First-principles data

Pd4Zr3Sb4 (space group I-42m, No. 121) was studied in r2SCAN meta-GGA (remark: signs depend on the cell's orientation), where its piezoelectric stress coefficient (e14) equals 0.07 C/m² and its piezoelectric stress coefficient (e36) equals 0.09 C/m². C6H8MnO4S2 (space group P21212, No. 18) was studied in r2SCAN+rVV10 and HSE06 (remark: signs depend on the cell's orientation), where its piezoelectric stress coefficient (e14) equals -0.08 C/m², its piezoelectric stress coefficient (e25) equals 0.05 C/m² and its piezoelectric stress coefficient (e36) equals 0.08 C/m². Ag2BaGeTeS3 (space group P1, No. 1) was studied in r2SCAN+rVV10 and r2SCAN (remark: signs depend on the cell's orientation), where its piezoelectric stress coefficient (e31) equals 0.30 C/m², its piezoelectric stress coefficient (e32) equals 0.04 C/m², its piezoelectric stress coefficient (e33) equals 0.57 C/m², its piezoelectric stress coefficient (e34) equals 0.05 C/m², its piezoelectric stress coefficient (e35) equals -0.05 C/m² and its piezoelectric stress coefficient (e36) equals 0.33 C/m². Within r2SCAN and HSE06, BaAlRuO6 (space group P312) (remark: signs depend on the cell's orientation) is found to have a piezoelectric stress coefficient (e14) of -0.13 C/m² and a piezoelectric stress coefficient (e22) of 0.22 C/m². MgZnS2 (space group Cm) was studied in r2SCAN meta-GGA (remark: signs depend on the cell's orientation), where its piezoelectric stress coefficient (e31) equals 0.08 C/m², its piezoelectric stress coefficient (e32) equals -0.18 C/m², its piezoelectric stress coefficient (e33) equals 0.11 C/m² and its piezoelectric stress coefficient (e35) equals -0.14 C/m². CAs2O5 (space group P1, No. 1) was studied in r2SCAN+rVV10 and r2SCAN (remark: signs depend on the cell's orientation), where its piezoelectric stress coefficient (e21) equals 0.03 C/m², its piezoelectric stress coefficient (e22) equals 0.43 C/m², its piezoelectric stress coefficient (e23) equals -0.05 C/m², its piezoelectric stress coefficient (e24) equals -0.05 C/m², its piezoelectric stress coefficient (e25) equals -0.18 C/m² and its piezoelectric stress coefficient (e26) equals -0.27 C/m². NiW3P6O24 (space group P1, No. 1) was studied in r2SCAN+U and HSE06 (remark: signs depend on the cell's orientation), where its piezoelectric stress coefficient (e21) equals 0.14 C/m², its piezoelectric stress coefficient (e22) equals -0.11 C/m², its piezoelectric stress coefficient (e23) equals -0.07 C/m², its piezoelectric stress coefficient (e24) equals 0.21 C/m², its piezoelectric stress coefficient (e25) equals -0.01 C/m² and its piezoelectric stress coefficient (e26) equals -0.06 C/m². Within r2SCAN+rVV10 and r2SCAN, Pb9TiO11 (space group P4) (remark: signs depend on the cell's orientation) is found to have a piezoelectric stress coefficient (e14) of 0.02 C/m², a piezoelectric stress coefficient (e15) of -0.07 C/m², a piezoelectric stress coefficient (e31) of -0.06 C/m² and a piezoelectric stress coefficient (e33) of -0.06 C/m². SnZn2SiAs4 (space group I-4, No. 82) was studied in r2SCAN meta-GGA (remark: signs depend on the cell's orientation), where its piezoelectric stress coefficient (e14) equals 0.05 C/m², its piezoelectric stress coefficient (e15) equals -0.02 C/m², its piezoelectric stress coefficient (e31) equals -0.03 C/m² and its piezoelectric stress coefficient (e36) equals 0.11 C/m². Within r2SCAN meta-GGA, Ag4CdSi2S7 (space group Cc) (remark: signs depend on the cell's orientation) is found to have a piezoelectric stress coefficient (e31) of 0.16 C/m², a piezoelectric stress coefficient (e32) of -0.20 C/m², a piezoelectric stress coefficient (e33) of -0.23 C/m² and a piezoelectric stress coefficient (e35) of 0.30 C/m². SnBSe3 (space group P1, No. 1) was studied in r2SCAN+rVV10 and r2SCAN (remark: signs depend on the cell's orientation), where its piezoelectric stress coefficient (e21) equals 0.17 C/m², its piezoelectric stress coefficient (e22) equals 0.47 C/m², its piezoelectric stress coefficient (e23) equals 0.22 C/m², its piezoelectric stress coefficient (e24) equals -0.03 C/m², its piezoelectric stress coefficient (e25) equals 0.04 C/m² and its piezoelectric stress coefficient (e26) equals -0.06 C/m². Within r2SCAN meta-GGA, lisiguangite (PtCuBiS3) (remark: signs depend on the cell's orientation) is found to have a piezoelectric stress coefficient (e14) of -0.19 C/m², a piezoelectric stress coefficient (e25) of 0.11 C/m² and a piezoelectric stress coefficient (e36) of 0.07 C/m². Within r2SCAN meta-GGA, ZnCu2GeSe2S2 (space group Pmn21, No. 31) (remark: signs depend on the cell's orientation) is found to have a piezoelectric stress coefficient (e15) of 0.02 C/m², a piezoelectric stress coefficient (e24) of 0.00 C/m², a piezoelectric stress coefficient (e31) of 0.11 C/m², a piezoelectric stress coefficient (e32) of 0.11 C/m² and a piezoelectric stress coefficient (e33) of -0.01 C/m². Within r2SCAN meta-GGA, RbBiS4C4N4 (space group P21212, No. 18) (remark: signs depend on the cell's orientation) is found to have a piezoelectric stress coefficient (e14) of -0.10 C/m², a piezoelectric stress coefficient (e25) of -0.10 C/m² and a piezoelectric stress coefficient (e36) of -0.04 C/m². Within r2SCAN meta-GGA, CuAg2PO4 (space group P1, No. 1) (remark: signs depend on the cell's orientation) is found to have a piezoelectric stress coefficient (e11) of -0.11 C/m², a piezoelectric stress coefficient (e12) of 0.28 C/m², a piezoelectric stress coefficient (e13) of -0.10 C/m², a piezoelectric stress coefficient (e14) of -0.13 C/m², a piezoelectric stress coefficient (e15) of -0.06 C/m² and a piezoelectric stress coefficient (e16) of 0.15 C/m². Within r2SCAN meta-GGA, Ga4HgAs4S (space group R3m, No. 160) (remark: signs depend on the cell's orientation) is found to have a piezoelectric stress coefficient (e15) of 0.10 C/m², a piezoelectric stress coefficient (e22) of 0.11 C/m², a piezoelectric stress coefficient (e31) of 0.13 C/m² and a piezoelectric stress coefficient (e33) of 0.06 C/m². Within r2SCAN+rVV10 and r2SCAN, AlGa2AsTe3 (space group Cm, No. 8) (remark: signs depend on the cell's orientation) is found to have a piezoelectric stress coefficient (e11) of -0.14 C/m², a piezoelectric stress coefficient (e12) of -0.13 C/m², a piezoelectric stress coefficient (e13) of 0.02 C/m², a piezoelectric stress coefficient (e15) of -0.15 C/m², a piezoelectric stress coefficient (e24) of -0.06 C/m² and a piezoelectric stress coefficient (e26) of -0.04 C/m². PdSi3P2 (space group P1, No. 1) was studied in r2SCAN meta-GGA (remark: signs depend on the cell's orientation), where its piezoelectric stress coefficient (e21) equals 0.07 C/m², its piezoelectric stress coefficient (e22) equals -0.62 C/m², its piezoelectric stress coefficient (e23) equals 0.09 C/m², its piezoelectric stress coefficient (e24) equals 0.13 C/m², its piezoelectric stress coefficient (e25) equals -0.02 C/m² and its piezoelectric stress coefficient (e26) equals 0.13 C/m². Mo3WTe2Se6 (space group P3m1, No. 156) was studied in r2SCAN+rVV10 and r2SCAN (remark: signs depend on the cell's orientation), where its piezoelectric stress coefficient (e15) equals 0.00 C/m², its piezoelectric stress coefficient (e22) equals 0.09 C/m², its piezoelectric stress coefficient (e31) equals 0.00 C/m² and its piezoelectric stress coefficient (e33) equals -0.01 C/m². AgVP2Se6 (space group P1) was studied in r2SCAN+rVV10 and HSE06 (remark: signs depend on the cell's orientation), where its piezoelectric stress coefficient (e31) equals -0.02 C/m², its piezoelectric stress coefficient (e32) equals 0.00 C/m², its piezoelectric stress coefficient (e33) equals -0.03 C/m², its piezoelectric stress coefficient (e34) equals -0.03 C/m², its piezoelectric stress coefficient (e35) equals 0.00 C/m² and its piezoelectric stress coefficient (e36) equals 0.01 C/m². Within r2SCAN meta-GGA, VO2F (space group Cc, No. 9) (remark: signs depend on the cell's orientation) is found to have a piezoelectric stress coefficient (e31) of -0.37 C/m², a piezoelectric stress coefficient (e32) of 1.77 C/m², a piezoelectric stress coefficient (e33) of 3.38 C/m² and a piezoelectric stress coefficient (e35) of -0.90 C/m². Within r2SCAN meta-GGA, Li2BeSiO4 (space group Pc) (remark: signs depend on the cell's orientation) is found to have a piezoelectric stress coefficient (e31) of 0.11 C/m², a piezoelectric stress coefficient (e32) of -0.11 C/m², a piezoelectric stress coefficient (e33) of 0.00 C/m² and a piezoelectric stress coefficient (e35) of -0.21 C/m². Within r2SCAN meta-GGA, Ta2O5 (space group Cm) (remark: signs depend on the cell's orientation) is found to have a piezoelectric stress coefficient (e31) of -0.42 C/m², a piezoelectric stress coefficient (e32) of 1.01 C/m², a piezoelectric stress coefficient (e33) of -1.30 C/m² and a piezoelectric stress coefficient (e35) of 0.33 C/m². InPSe3S (space group P1, No. 1) was studied in r2SCAN+rVV10 and r2SCAN (remark: signs depend on the cell's orientation), where its piezoelectric stress coefficient (e21) equals -0.03 C/m², its piezoelectric stress coefficient (e22) equals 0.03 C/m², its piezoelectric stress coefficient (e23) equals -0.02 C/m², its piezoelectric stress coefficient (e24) equals -0.06 C/m², its piezoelectric stress coefficient (e25) equals 0.04 C/m² and its piezoelectric stress coefficient (e26) equals 0.02 C/m².